Computed values

Rb8Co3O8 [C2/m]
functional: r2SCAN+U
net spin moment: 0.6 μ_B/atom

Mg3As2 [Ia-3], interstitial As
functional: DFT-HSE06
remark: further charges may be stable
ε(0/1-) − E_v: 0.94 eV
E_c − ε(0/1-): 1.11 eV

HfSiSe [P4/nmm]
functional: HSE06+SOC
conductivity-to-relaxation-time ratio (undoped, a direction, 300 K): 380 ×10¹⁸ per Ω m s
conductivity-to-relaxation-time ratio (undoped, a direction, 600 K): 380 ×10¹⁸ per Ω m s
conductivity-to-relaxation-time ratio (undoped, a direction, 900 K): 370 ×10¹⁸ per Ω m s
relaxation-time-normalized electrical conductivity of the undoped crystal parallel to the c axis at 600 K: 32 ×10¹⁸ per Ω m s
relaxation-time-normalized electrical conductivity of the undoped crystal parallel to the c axis at 900 K: 34 ×10¹⁸ per Ω m s

T′-La2CuO4
functional: DFT-r2SCAN
density: 6.69 g/cm^3
energy relative to competing phases: -7 meV per atom
cohesive energy per atom: 6.18 eV per atom
measured: La2CuO4 (Cmce): density 7.03 g/cm³ (single crystal, annealed in N2)

VNi4Ga3 [P4/mmm]
functional: DFT-r2SCAN
mean Bader basin volume V_Bader of V: 10.3 Å^3
mean Bader basin volume V_Bader of Ni: 12.5 Å^3
mean Bader basin volume V_Bader of Ga: 11.8 Å^3

F-43m AlSb(111)B/P63/mmc MoS2(0001) interface
functional: r2SCAN+rVV10
work of separation: 0.44 J/m2
shortest interatomic distance across the interface: 2.37 Å
interfacial dipole: -0.03 eV

Ni2Fe3Sn(PO4)6 [R3]
functional: DFT-r2SCAN
minimum phosphorus–oxygen bond distance d_min: 1.51 Å
minimum iron–oxygen bond distance d_min: 1.90 Å
minimum tin–oxygen bond distance d_min: 1.98 Å
minimum nickel–oxygen bond distance d_min: 2.06 Å

ZnAl4S7 [Pmn21], absolute temperature 300 K
functional: r2SCAN+rVV10
median free path of the heat carriers: 60 nm
median phonon group velocity (heat-carrying modes): 2.5 km/s
median relaxation time of heat-carrying phonons: 21 ps

Tb3Se4 [I-43d]
functional: DFT-r2SCAN
minimum terbium–selenium bond distance d_min: 2.90 Å

Rb5Au3O2 [Pbam]
functional: r2SCAN+rVV10
Pugh's ratio B/G: 1.89
longitudinal sound velocity: 2.65 km/s
v_t: 1.47 km/s
average acoustic velocity: 1.64 km/s
Θ_D: 159 K
minimal lattice thermal conductivity (k_min): 0.33 W m-1 K-1

HfRe3S4Te4 [R3m], neutral S vacancy (next to 1 Hf and 2 Re), 24-atom cell
functional: DFT-HSE06
DOS near E_F (about ±0.4 eV): 0.376 states/eV per atom

InAl2N3 [Imm2], +0.5% biaxial strain in the (010) plane
functional: DFT-HSE06
calculated lowest direct band-gap energy E_dir: 2.994 eV

Hf2Ir3Sn2 [R3m]
functional: DFT-r2SCAN
net spin moment: 0.1 μ_B/atom

CaPtO3 [P6322]
functional: DFT-r2SCAN
minimum platinum–oxygen bond distance d_min: 2.03 Å
minimum calcium–oxygen bond distance d_min: 2.39 Å

La2Zn7Sn [P-4m2]
functional: DFT-r2SCAN
elastic tensor component C11: 134 GPa
elastic tensor component C12: 28.6 GPa
elastic tensor component C13: 58.6 GPa
elastic tensor component C33: 114 GPa
elastic tensor component C44: 50.7 GPa
elastic tensor component C66: 34.1 GPa

DyCuW2O8 [P-1], p-type transport
functional: r2SCAN+SOC
remark: The undoped crystal's own electrons and holes change the coefficient by 10 μV/K or more up to 10¹⁸ per cm³ at 900 K, and the second set's often at heavier doping and lower temperature too. Those values hang on the gap, and on giving electrons and holes the same relaxation time. r2SCAN usually makes a gap too narrow. In the DFT code and without spin-orbit coupling, HSE06 gives these bands a gap of 2.37 eV
peak relaxation-time-normalized power factor at room temperature: 7.0 ×10¹⁰ W/(m K² s)
peak relaxation-time-normalized power factor at 600 K: 11 ×10¹⁰ W/(m K² s)
peak relaxation-time-normalized power factor at 900 K: 10 ×10¹⁰ W/(m K² s)

BiCu3O2(SeO3)2I [Pmmn]
functional: r2SCAN+U+rVV10
absolute local spin moment on Cu including SOC: 0.69 μ_B
total spin mag. moment incl. SO coupling: 2.99 μB per formula unit

NaAu3TiTe4 [P-43m]
functional: SevenNet-l3i5 (machine-learned potential)
lowest zone-centre optic mode frequency (negative when imaginary): -54.19 cm^-1

BaMgAg [Pnma], (001) surface, 4.5 Å film
functional: DFT-HSE06
DOS near E_F (about ±0.2 eV): 0.748 states/eV per atom

Ag2CoScF7 [Imma]
functional: r2SCAN+U
remark: has imaginary modes; without LO-TO splitting
highest phonon wavenumber at q = 0 (without LO–TO splitting): 553 cm^-1

AgInTe2 [P-4m2]
functional: r2SCAN+rVV10
vib. free energy (50 K): 16 meV per atom
vib. free energy (100 K): 7 meV per atom
vib. free energy (200 K): -26 meV per atom
vib. free energy (298 K): -71 meV per atom
vib. free energy (600 K): -252 meV per atom
vib. free energy (1000 K): -553 meV per atom

Mg3AgIn12 [P4/mmm]
functional: DFT-r2SCAN
calculated band-gap energy: 0.0 eV

V2Cr2Al5 [Immm], +1% biaxial strain in the (001) plane
functional: optPBE-vdW
net spin moment: 0.2 μ_B/atom

GdYO3 [Pnma]
functional: DFT-r2SCAN
E above hull: 76 meV per atom
cohesive energy per atom: 7.05 eV per atom
density: 6.80 g/cm^3